crystal	space group	case	functional	ω at 50% κ_ph accumulation (100 nm grains) [cm^-1]	ω at 90% κ_ph accumulation (100 nm grains) [cm^-1]
Ga2Mn2S5	P-3m1	evaluated at temperature T = 300 K	r²SCAN+rVV10	82	139